Simulation summary

Q: What does rev-vdW-DF2 give for orthorhombic CaCu$_{2}$ (Imma)?
A: The total spin moment is 0.00 μB/formula unit.

Q: What does HSE06 give for orthorhombic Hf$_{11}$VO$_{24}$ (Pmm2) (remark: another spin order may be lower)?
A: The total magnetic moment is 1.00 μB per formula unit.

Task: estimate the HSE06 result for monoclinic IrCo$_{3}$Ni (Cm) (remark: another spin order may be lower).
Answer: magnetic moment per formula unit 7.51 μB

Task: estimate the r2SCAN result for monoclinic ScRhPd$_{2}$H$_{2}$ (C2).
Answer: net moment 0.00 μB/formula unit

Q: What does PBE+U give for orthorhombic RbPbFeF$_{5}$ (Imma) (remark: another spin order may be lower)?
A: The total magnetic moment per formula unit is 4.60 μB.

Task: estimate the r2SCAN result for monoclinic NaSmGeS$_{4}$ (P2$_{1}$) (remark: 4f moments left out).
Answer: total spin moment per formula unit 0.00 μB

Q: What does PBE give for orthorhombic MnB (Pnma)?
A: The total spin moment is 1.8 μB per formula unit.

Task: estimate the r2SCAN+U result for tetragonal CoMoF$_{5}$ (I-4).
Answer: total magnetic moment 0.00 μB per formula unit

Q: What does r2SCAN+U give for monoclinic Cu$_{2}$Ti$_{2}$SnO$_{8}$ (C2/m)?
A: The magnetic moment per formula unit is 0.00 μB.

Q: What does r2SCAN give for trigonal MgHf$_{2}$Ta$_{4}$N$_{8}$H$_{2}$ (P-3m1)?
A: The net moment per formula unit is 0.00 μB.

Task: estimate the r2SCAN result for tetragonal TaCo$_{2}$Ni (P4/mmm).
Answer: total spin moment per formula unit 0.88 μB

Task: estimate the r2SCAN+rVV10 result for tetragonal Cd$_{5}$In$_{6}$Al$_{4}$S$_{20}$ (I-4).
Answer: total spin moment per formula unit 0.00 μB

Q: What does r2SCAN give for cubic Sc$_{12}$Ni$_{6}$In (Im-3) (remark: the magnetic order is undecided)?
A: The total spin moment is 2.25 μB per formula unit.

Task: estimate the r2SCAN+rVV10 result for cubic K$_{2}$Cu$_{3}$SiF$_{12}$ (Pn-3m).
Answer: magnetic moment per formula unit 0.00 μB

Task: estimate the PBE result for Sc3IrC4 (Immm).
Answer: magnetic moment 0.00 μB/formula unit

Q: What does r2SCAN give for monoclinic NaAg(CN)$_{2}$ (C2/m)?
A: The magnetic moment is 0.00 μB per formula unit.